AgBiS2 in C2/c
functional: r2SCAN
E<sub>compound</sub> − E<sub>competing</sub> phases: 1 meV/atom